Calculated properties

GGA-PBEsol run on V₂IrC, thin film exposing the (112̄0) face, slab thickness of about 7 Å, indexed in the ordered cell, Ir atoms nearest the surface replaced with Ru finished: workfunction = 4.07 eV
r2SCAN meta-GGA run on Mg4PdPt2Ag in R-3m, (10-11) surface, ending in half a plane of Ag over Mg finished: workfunction = 3.77 eV
GGA-PBEsol run on Sn3Te4 in R-3m, (0001) surface finished: workfunction = 4.90 eV
EV93 run on (112̄0) HfTaCN surface in P3m1, d_slab = 4.6 Å finished: workfunction = 3.47 eV